Computed values

Calculations on Ru3Pt (Pm-3m) with r²SCAN+rVV10 yield a unit cell volume of 55.36 Å³ and a number of formula units Z of 1.